Simulation summary

## monoclinic MoO6Y2, holes in the valence band
HSE06 + SOC results
(S²σ/τ)_max at T = 300 K: 9.1 ×10¹⁰ W/(m K² s)
(S²σ/τ)_max at T = 600 K: 12 ×10¹⁰ W/(m K² s)
(S²σ/τ)_max at T = 900 K: 15 ×10¹⁰ W/(m K² s)

## B3InO6 (C2, no. 5), n-type carriers
r2SCAN + SOC results
(S²σ/τ)_max at T = 300 K: 3.2 ×10¹⁰ W/(m K² s)
(S²σ/τ)_max at T = 600 K: 8.8 ×10¹⁰ W/(m K² s)
(S²σ/τ)_max at T = 900 K: 16 ×10¹⁰ W/(m K² s)

## GeN5NbY2 (Cmc21, no. 36), holes in the valence band
HSE06 + SOC results
maximum PF/τ at 300 K with a Seebeck coefficient of at least 100 μV/K in magnitude: 4.2 ×10¹⁰ W/(m K² s)

## ordered Ba1.5Sr0.5Ge (Ibam, no. 72), n-type carriers
HSE06 + SOC results
maximum PF/τ at 300 K with a Seebeck coefficient of at least 100 μV/K in magnitude: 2.1 ×10¹⁰ W/(m K² s)
maximum PF/τ at 600 K with a Seebeck coefficient of at least 100 μV/K in magnitude: 7.3 ×10¹⁰ W/(m K² s)

## post-titanite CaGe2O5, n-type carriers
HSE06 + SOC results
(S²σ/τ)_max at T = 300 K: 2.4 ×10¹⁰ W/(m K² s)
(S²σ/τ)_max at T = 600 K: 6.6 ×10¹⁰ W/(m K² s)
(S²σ/τ)_max at T = 900 K: 12 ×10¹⁰ W/(m K² s)

## P3RhSi3 (P21, no. 4), holes in the valence band
HSE06 + SOC results
(S²σ/τ)_max at T = 300 K: 13 ×10¹⁰ W/(m K² s)
(S²σ/τ)_max at T = 600 K: 28 ×10¹⁰ W/(m K² s)
(S²σ/τ)_max at T = 900 K: 39 ×10¹⁰ W/(m K² s)

## Rb2PdC2 (P-3m1), holes
r2SCAN + SOC results
(S²σ/τ)_max at T = 300 K: 55 ×10¹⁰ W/(m K² s)
(S²σ/τ)_max at T = 600 K: 98 ×10¹⁰ W/(m K² s)
(S²σ/τ)_max at T = 900 K: 130 ×10¹⁰ W/(m K² s)

## BaPd (Cmcm, no. 63), holes in the valence band
r2SCAN + SOC results
remark: The undoped crystal's own electrons and holes change the coefficient by 10 μV/K or more up to 10²⁰ per cm³ at 300 K, up to 10²¹ at 600 K and up to 10²¹ at 900 K, and the second set's often at heavier doping and lower temperature too. Those values hang on the overlap, and on giving electrons and holes the same relaxation time
(S²σ/τ)_max at T = 300 K: 8.1 ×10¹⁰ W/(m K² s)
(S²σ/τ)_max at T = 600 K: 26 ×10¹⁰ W/(m K² s)
(S²σ/τ)_max at T = 900 K: 32 ×10¹⁰ W/(m K² s)

## AgGaTe2 (I-42d), holes
HSE06 + SOC results
maximum PF/τ at 300 K with a Seebeck coefficient of at least 100 μV/K in magnitude: 4.6 ×10¹⁰ W/(m K² s)

## AsKSn (P63mc, no. 186), holes in the valence band
HSE06 + SOC results
(S²σ/τ)_max at T = 300 K: 5.7 ×10¹⁰ W/(m K² s)
(S²σ/τ)_max at T = 600 K: 14 ×10¹⁰ W/(m K² s)
(S²σ/τ)_max at T = 900 K: 23 ×10¹⁰ W/(m K² s)

## ordered CdTe0.5S0.5 (I-42d, no. 122), holes in the valence band
HSE06 + SOC results
(S²σ/τ)_max at T = 300 K: 6.1 ×10¹⁰ W/(m K² s)
(S²σ/τ)_max at T = 600 K: 19 ×10¹⁰ W/(m K² s)
(S²σ/τ)_max at T = 900 K: 31 ×10¹⁰ W/(m K² s)

## antarcticite (CaCl2·6H2O), n-type carriers
HSE06 + SOC results
(S²σ/τ)_max at T = 300 K: 2.8 ×10¹⁰ W/(m K² s)
(S²σ/τ)_max at T = 600 K: 7.8 ×10¹⁰ W/(m K² s)
(S²σ/τ)_max at T = 900 K: 14 ×10¹⁰ W/(m K² s)